Eu2Zn2GeSn (space group P-6m2, no. 187) by r2SCAN (remark: doubtful: it relaxed to a cell whose proportions differ from the given one's by over 8%; another spin order may be lower) => net moment per formula unit 14.06 μB
MnPd2As (space group Fm-3m) by PBE => magnetic moment per formula unit 4.26 μB
Fe4Pt2Pd3 (space group C2/m) by r2SCAN => net moment per formula unit 14.43 μB
Co3SiAl2 (space group P4/mmm) by r2SCAN+SOC => total spin moment per formula unit 1.46 μB